Compound  Symmetry  Theory  Formation energy [eV per atom]
rhombohedral CsPaAt<sub>6</sub>  R-3m, #166  r²SCAN+rVV10  -0.99